Simulation summary

CaCo in No. 166 by r2SCAN+rVV10 → volume of the unit cell (hexagonal axes, Z = 6) 297.4 Å³
Tl<sub>4</sub>V<sub>2</sub>O<sub>7</sub> in No. 164 by r2SCAN → volume of the conventional unit cell (13 atoms) 237.5 Å³
Ga2Al3Sb5 in Imm2 by PET-OMat-S (machine-learned potential) → cell volume V 603.0 Å³, number of atoms in the cell 20
RbCu<sub>2</sub>I<sub>3</sub> in No. 63 by HSEsol → conventional cell volume (Z = 4) 802.3 Å³
BaPd<sub>2</sub>Sb<sub>2</sub> in No. 139 by r2SCAN+rVV10 → unit cell volume 245.8 Å³, number of formula units Z 2
Mg<sub>3</sub>Pd<sub>2</sub>Ga<sub>4</sub> in No. 12 by r2SCAN → unit cell volume (Z = 2) 303.3 Å³, volume per atom 16.85 Å³
Li<sub>5</sub>Cl<sub>4</sub>Br in No. 139 by PBEsol → volume of the conventional unit cell 340.2 Å³, number of formula units Z 2, volume per atom 17.01 Å³
Sr<sub>3</sub>MgZn<sub>3</sub> in No. 63 by r2SCAN → volume of the unit cell (28 atoms) 828.2 Å³